Calculated properties

crystal, system, functional, max. atomic spin moment ms [Bohr magnetons]
CoCrS2Br2, "two-dimensional structure, uniaxial Δa/a0 = +2%, with a the shortest lattice vector", DFT (LDA), 2.636